Simulation summary

TaNbGe2As6 [C2/m] by r2SCAN+rVV10 -> conventional cell volume (160 atoms) 3261 Å³, volume per atom 20.38 Å³
CTe2 [R-3c] by rev-vdW-DF2 -> unit-cell volume (hexagonal axes, Z = 24) 2463 Å³
ABW-type RbAlSiO4 by PBE0 -> unit cell volume (Z = 4) 435.1 Å³, volume per atom 15.54 Å³
VHfTaC3 [Imm2] by AM05 -> cell volume V 128.6 Å³, number of formula units Z 2, volume per atom 10.72 Å³
PbCdS2 [P4/mmm] by MACE-MPA-0 (machine-learned potential) -> conventional cell volume 96.23 Å³, number of formula units Z 1, volume per atom 24.06 Å³
La2LuY3Bi6 [C2/m] by r2SCAN+SOC -> cell volume V 788.4 Å³, number of formula units Z 2
DyMn2Ge2 [I4/mmm] by r²SCAN (remark: doubtful) -> unit cell volume 185.7 Å³, number of atoms in the cell 10
Mo by GGA-PBE -> cell volume 31.49 Å³, number of atoms in the cell 2
CdTeSe2 [C2/m] by r²SCAN -> cell volume V 212.4 Å³, number of atoms in the cell 8, volume per atom 26.55 Å³
HfTiMnRh [P4mm] by GGA-PBEsol -> conventional cell volume 58.79 Å³, number of formula units Z 1, volume per atom 14.70 Å³
TiWRhCu [P4mm] by r2SCAN+SOC -> unit cell volume 57.38 Å³, number of atoms in the cell 4, volume per atom 14.34 Å³
YbAuIn2 [Cmcm] by PET-OMat-S (machine-learned potential) -> unit cell volume (Z = 4) 368.5 Å³
Ba2PbBi2 [Immm] by r²SCAN -> cell volume 393.5 Å³, number of formula units Z 2
Ba2MgMoO6 [Fm-3m] by HSE -> unit cell volume (Z = 4) 526.8 Å³
YAlGeO5 [Pbam] by r²SCAN -> cell volume V 339.2 Å³, number of atoms in the cell 32
Sc5SbTe4 [Immm] by PET-MAD-S 1.6 (machine-learned potential) -> unit cell volume (20 atoms) 510.1 Å³